With DFT-r2SCAN, we obtain for ZrCuSiAs in P4/nmm a magnetic moment of 0.00 μB per formula unit.

With r2SCAN+rVV10, we obtain for Ca4P2O in I4/mmm a net magnetic moment of 0.00 μB/formula unit.